Calculated properties

r2SCAN+rVV10 gives P-3m1 TiSe2(0001) on P63mc AlN(0001)A (remark: this method failed a lab check: work of separation) a work of separation (WoS) of 1.28 J m⁻².

r2SCAN+rVV10 gives rhombohedral Pt3Te4(0001) on top of hexagonal SrAs(10-10) (remark: this method failed a lab check: work of separation) a work of separation (WoS) of 0.920 J m⁻².

r2SCAN+rVV10 predicts that Ag(001) bonded to Pb-ended PbTiO3(100) (tetragonal perovskite structure) (remark: this method failed a lab check: a work of adhesion's change between two substrates) has an interfacial cleavage energy of 0.70 J m⁻², an adhesion energy W_ad (capped at twice the metal's surface energy) of 0.70 J m⁻² and a Young contact angle θ_Y of 117 deg.

r2SCAN+rVV10 predicts that α-CdP2(100) on top of scheelite CaWO4(001) has a work of separation (WoS) of 0.597 J m⁻², a shortest nearest-neighbour distance across the interface of 2.49 angstrom and an interface dipole Δ of 0.199 eV.